Calculations on La3IrO7 (Cmcm) with r2SCAN yield a unit-cell volume (Z = 4) of 638.4 Å³.
With PET-MAD-S 1.6 (machine-learned potential), we obtain for FrCs3I4 (Cmmm) a unit-cell volume (Z = 2) of 968.4 Å³.
With r2SCAN+D3(BJ), we obtain for 2H-NbSe2 (P63/mmc) (remark: doubtful: a label or description may not fit the structure that was computed) a unit-cell volume (6 atoms) of 133.7 Å³ and a volume per atom of 22.29 Å³.
With PET-OMat-S (machine-learned potential), we obtain for As6Ga7N (No. 160) a unit-cell volume (hexagonal axes, Z = 3) of 926.6 Å³.
Calculations on the vanadium rhodium gallium telluride V3RhGaTe8 (No. 160) with SevenNet-0 (machine-learned potential) yield a unit-cell volume (hexagonal axes) of 1014 Å³ and a number of atoms in the cell of 39.
Calculations on SSeTi (No. 156) with r2SCAN+D3(BJ) yield a unit-cell volume (12 atoms) of 247.9 Å³.
With PBE, we obtain for the dysprosium vanadium arsenide DyV8As5 (No. 59) a unit-cell volume of 437.1 Å³, a number of atoms in the cell of 28 and a volume per atom of 15.61 Å³.
Calculations on B2BiRh3 (No. 187) with r2SCAN+rVV10 yield a unit-cell volume of 80.94 Å³ and a number of formula units Z of 1.
Calculations on the ruthenium silicide RuSi (No. 14) with HSE06 yield a unit-cell volume of 102.0 Å³, a number of formula units Z of 4 and a volume per atom of 12.75 Å³.
Calculations on Ag2HgCl3I (P1) with PBEsol yield a unit-cell volume (Z = 1) of 208.3 Å³.
With r2SCAN, we obtain for intermetallic Ti3Fe2Ru (No. 164) a unit-cell volume of 79.74 Å³ and a number of formula units Z of 1.
With HSE06, we obtain for the cadmium mercury zinc telluride Cd2Hg2ZnTe5 (No. 8) a unit-cell volume (20 atoms) of 679.5 Å³.